DFT results

| Crystal | Space group | Theory | Fermi-level DOS projected onto Hf 5d orbitals (per eV per Hf atom) | Fermi-level DOS projected onto W 5d orbitals (per eV per W atom) | Fermi-level DOS projected onto Zn 3d orbitals (per eV per Zn atom) |
|---|---|---|---|---|---|
| Zn₅WHf₆ | #65 | DFT (r2SCAN) | 0.95 | 0.28 | 0.018 |